formula; method; remark; density [g/cm³]
amorphous (SiO2)0.87(GeO2)0.13; r²SCAN+rVV10; "a learned potential made the glass; the cells have voids"; 2.44